Computed values

HSE06 predicts that Li2YNpCl8 (P2/m) has a calculated band gap of 3.17 eV.
r2SCAN predicts that SrPdPtGa₂ (P4/nmm) has an ε_2^inter(3 eV) of 6.4 and an ε_2^inter(5 eV) of 4.5.